When CrCoGa4 (P4/mmm) (double counting: fixed, bands: pbesol, kelvin: 600) is calculated with PBEsol+DMFT at 600 K with a fixed double counting, the smaller of the magnetic-ion shares of the valence and conduction band edge states in DMFT, taken as 0 when no gap exists or a wide band sets it is 0.00 %.
We ran HSE06 on Ag2MnFe2(PO4)3 (C2/c) and found that its calculated direct band gap is 1.11 eV.
When Cu2CoB2O6 (P21/c, monoclinic) is calculated with r2SCAN+U, the K/G is 2.46, the speed of sound (longitudinal) is 6.14 km s⁻¹, the shear wave velocity is 3.15 km s⁻¹, the average elastic wave velocity v_m is 3.53 km s⁻¹, the θ_D is 489 K and the glass limit of κ_lat is 1.5 W m⁻¹ K⁻¹.
We ran r2SCAN on Sm2Bi2Ti3O12 (I4/mmm, tetragonal) and found that its E_form is -2.95 eV atom⁻¹.
We ran r2SCAN+rVV10 on rubidium astatide (Fm-3m, cubic) and found that its Rb 4p orbital occupancy per atom is 6.0, its centroid of the occupied Rb 4p PDOS (E_VBM = 0) is -9.81 eV, its At 6p orbital occupancy per atom is 5.7 and its centroid of the occupied At 6p PDOS (E_VBM = 0) is -0.50 eV.
We ran r2SCAN+rVV10 on C18H24N4O8S2 (P-1, triclinic) and found that its hydrostatic pressure coefficient of the energy gap is -67.6 meV/GPa, its calculated band gap volume deformation potential is 0.98 eV, its calculated derivative of the smallest direct gap with respect to ln V is 0.54 eV and its K is 14.4 GPa.
We ran HSE06 on Sn on C's site next to Sn on C's site in C (Fd-3m) (remark: Sn_C–Sn_C(-2) may not be converged) and found that its total magnetic moment in charge state -2 is 0 Bohr magnetons.
We ran r2SCAN on Pd2Ga (Pnma, orthorhombic) and found that its interband ε_2 averaged over 800–2500 nm is 36.